[Boltzmann equation in r²SCAN+U] Cu2Pd3O5 [Cccm, No. 66], temperature: 300 (remark: without scattering by spins): average lattice thermal conductivity at 300 K (r2SCAN+U) = 52.0 W/m·K, lattice thermal conductivity along the least conductive direction at 300 K (BTE, r2SCAN+U) = 41.34 W/m·K, κL,max/κL,min at 300 K from the r²SCAN+U phonon BTE = 1.43